Task: estimate the r2SCAN result for Y2PdPt3Ga4 (P-4m2).
Answer: colour CIELAB (L*) 78, colour CIELAB (a*) 4, colour CIELAB (b*) 6 and colour CIELAB (C*) 7

Task: estimate the r2SCAN result for BaCdB2O5 (C2).
Answer: energy above hull 26 meV/atom, cohesive energy 5.81 eV/atom and density 4.69 g/cm³

Task: estimate the r2SCAN result for La2Ni3Ga2 (Cmcm).
Answer: states at the Fermi level 0.64 per eV per atom

Q: What does r2SCAN give for mercury(I) monofluorophosphate (Hg2PO3F) (Ibam) (remark: without LO-TO splitting)?
A: The top optical phonon is 1129 cm-1.

Q: What does r2SCAN give for Ti3O4 (Pnma)?
A: The density is 5.35 g/cm³, the energy above competing phases is -4 meV/atom and the cohesive energy is 6.70 eV/atom.

Q: What does r²SCAN+rVV10 give for Ba2CeCu2Se5 (C2/m)?
A: The quadrupole coupling size (Cu) is 7.14 MHz and the highest NQR line (Cu) is 3.57 MHz.

Task: estimate the PBEsol result for the (011) face of BaAg8 (Imm2).
Answer: surface energy 0.81 J/m2

Q: What does HSE06+D3(BJ) give for 1T-niobium disulfide (P-3m1)?
A: The density of states within about 0.4 eV of the Fermi level is 0.422 states/eV per atom.